Compound, Space group, Theory, Result
LaYCo4Cd4As4, Pm, PBEsol, unit-cell volume 247.9 Å³; number of atoms in the cell 14
Y2PdAl, Fm-3m, r2SCAN, cell volume V 365.6 Å³; number of atoms in the cell 16